DFT results

GaBa2HP4O14 (P-1); r2SCAN; minimum H–O interatomic distance 1.21 angstrom; minimum P–O interatomic distance 1.50 angstrom; minimum Ga–O interatomic distance 1.95 angstrom; minimum Ba–O interatomic distance 2.68 angstrom
C14H14Cl2HgN2O (P-1); r2SCAN+rVV10; minimum H–Cl interatomic distance 2.52 angstrom
Cu2Au2Sb (copper gold antimonide) (P4/mbm); r2SCAN; minimum Cu–Au interatomic distance 2.66 angstrom; minimum Cu–Sb interatomic distance 2.71 angstrom
CsTlF2 (C2/m); r2SCAN; minimum Tl–F interatomic distance 2.34 angstrom; minimum Cs–F interatomic distance 2.92 angstrom
NaCrTiS4 (sodium chromium titanium sulfide) (Cm); r2SCAN; minimum Ti–S interatomic distance 2.35 angstrom; minimum Cr–S interatomic distance 2.41 angstrom; minimum Na–S interatomic distance 2.85 angstrom
intermetallic Ti4NiZn3 (P4/mmm); r2SCAN; minimum Ti–Ni interatomic distance 2.59 angstrom; minimum Ti–Zn interatomic distance 2.71 angstrom
AgCuPdO4 (silver copper palladium oxide) (Imma); r2SCAN; minimum Cu–O interatomic distance 1.91 angstrom; minimum Pd–O interatomic distance 2.01 angstrom; minimum Ag–O interatomic distance 2.17 angstrom
intermetallic CoPd3Au (Cm); r2SCAN; closest Pd–Pd contact distance 2.64 angstrom; minimum Co–Pd interatomic distance 2.66 angstrom; minimum Pd–Au interatomic distance 2.67 angstrom; minimum Co–Au interatomic distance 2.72 angstrom
Ag2TeO4 (C2/c); r2SCAN; minimum Te–O interatomic distance 1.87 angstrom; minimum Ag–O interatomic distance 2.15 angstrom
CoHC5O4 (C2/m); r2SCAN; minimum H–C interatomic distance 1.08 angstrom; minimum C–O interatomic distance 1.25 angstrom; closest C–C contact distance 1.39 angstrom; minimum Co–O interatomic distance 2.00 angstrom
intermetallic Ba3NiSn4 (Pmmn); r2SCAN; minimum Ni–Sn interatomic distance 2.59 angstrom; minimum Ba–Ni interatomic distance 3.29 angstrom
KNa3Br4 (Cmmm); r2SCAN+rVV10; minimum Na–Br interatomic distance 2.93 angstrom; minimum K–Br interatomic distance 3.15 angstrom
TiPd4Zn2Sn (P4/mmm); r2SCAN; minimum Pd–Zn interatomic distance 2.68 angstrom; minimum Ti–Pd interatomic distance 2.68 angstrom; minimum Pd–Sn interatomic distance 2.74 angstrom
Ba3SiBr2 (C2/m); r2SCAN+rVV10; minimum Ba–Si interatomic distance 3.22 angstrom; minimum Ba–Br interatomic distance 3.36 angstrom
intermetallic Sc4Ga6Al7 (Im-3m); r2SCAN; minimum Ga–Al interatomic distance 2.57 angstrom; minimum Sc–Al interatomic distance 2.96 angstrom
intermetallic PdZn2Al6 (Immm); r2SCAN; minimum Pd–Al interatomic distance 2.53 angstrom; minimum Zn–Al interatomic distance 2.56 angstrom